r2SCAN run on Ta3Nb2IrB2 in Amm2 finished: cell volume = 227.7 Å³, number of atoms in the cell = 16
r2SCAN+U run on W9PoO30 in P-1 finished: cell volume V (80 atoms) = 1052 Å³
PBE run on GaAl4 in I4/mmm finished: unit-cell volume = 168.1 Å³, number of atoms in the cell = 10
PET-OMat-S (machine-learned potential) run on lacunar spinel GaNb4Se8 finished: unit cell volume (Z = 4) = 1180 Å³, volume per atom = 22.69 Å³
r2SCAN run on ZnTe in Pnma (remark: doubtful: it relaxed to a cell whose proportions differ from the given one's by over 8%) finished: unit-cell volume (Z = 4) = 236.8 Å³
PBE run on ZnSnTeO6 in P312 finished: conventional cell volume = 110.2 Å³, number of formula units Z = 1, volume per atom = 12.25 Å³
PBEsol run on Cs6BiSbTe6 in R3m finished: cell volume (hexagonal axes) = 1924 Å³, number of atoms in the cell = 42
PBEsol run on RhCu in P-6m2 finished: unit cell volume = 25.41 Å³, number of atoms in the cell = 2, volume per atom = 12.70 Å³
rev-vdW-DF2 run on TiMoSSe3 in P3m1 finished: unit cell volume = 122.6 Å³, number of formula units Z = 1
HSE06 run on ZrAgAl2 in P4/mmm finished: unit cell volume (4 atoms) = 70.81 Å³
r2SCAN run on La2Y2Pt2O in I4/mmm finished: cell volume V = 325.1 Å³, number of atoms in the cell = 14
r2SCAN run on Y2FeAgC in P4/mmm finished: volume of the unit cell (5 atoms) = 93.85 Å³, volume per atom = 18.77 Å³
PBEsol run on InAl5PAs5 in Pmm2 finished: cell volume = 279.5 Å³, number of atoms in the cell = 12
r2SCAN run on PrFe4P12 in Im-3 finished: cell volume V (Z = 2) = 474.3 Å³, volume per atom = 13.95 Å³
vdW-DF-C09 run on CsLaSe2 in R-3m finished: unit-cell volume (hexagonal axes, Z = 3) = 419.3 Å³
PET-OMAD-S (machine-learned potential) run on wurtzite AlAs in P63mc finished: cell volume V = 91.57 Å³, number of formula units Z = 2, volume per atom = 22.89 Å³
PBEsol run on BeCd2SeTe2 in P3m1 finished: cell volume = 169.6 Å³, number of formula units Z = 1
PBEsol run on Cu3Ni in Pm-3m finished: unit cell volume = 44.10 Å³, number of formula units Z = 1
rev-vdW-DF2 run on BAs in Fmm2 finished: cell volume V = 152.4 Å³, number of atoms in the cell = 8
r2SCAN+rVV10 run on PdO2 in P63mc finished: cell volume V (6 atoms) = 67.44 Å³
r2SCAN+rVV10 run on CsBiTe2 in P-3m1 finished: cell volume = 162.4 Å³, number of formula units Z = 1
HSE06+D3(BJ) run on 1T-ZrTe2 finished: unit cell volume (3 atoms) = 83.19 Å³, volume per atom = 27.73 Å³
PBEsol run on HgAs2S4 in C2/m finished: cell volume = 610.8 Å³, number of atoms in the cell = 28
r2SCAN run on Rb5TaCu2P4 in P21/c finished: unit cell volume (Z = 4) = 1447 Å³
r2SCAN run on Ta4GeC2 in Cmcm finished: conventional cell volume (Z = 4) = 383.9 Å³, volume per atom = 13.71 Å³
r2SCAN+rVV10 run on BiPdCl6 in C2/m finished: volume of the conventional unit cell = 467.4 Å³, number of formula units Z = 2
r2SCAN+rVV10 run on Ag3VS4 in Pmn21 finished: unit cell volume = 345.4 Å³, number of atoms in the cell = 16, volume per atom = 21.59 Å³
HSE06 run on Hf11Ge5O32 in P2 finished: unit cell volume = 533.3 Å³, number of formula units Z = 1
r2SCAN run on NiAs-type AlP in P63/mmc finished: volume of the conventional unit cell = 63.95 Å³, number of formula units Z = 2
r2SCAN run on Sc4GeS3 in I4/mmm finished: volume of the conventional unit cell = 296.6 Å³, number of atoms in the cell = 16
r2SCAN+rVV10 run on LaCuTe2 in P3m1 finished: volume of the unit cell (Z = 1) = 120.8 Å³, volume per atom = 30.20 Å³
PBEsol run on TiTaNbAl5 in P4/mmm finished: unit cell volume = 127.4 Å³, number of formula units Z = 1, volume per atom = 15.92 Å³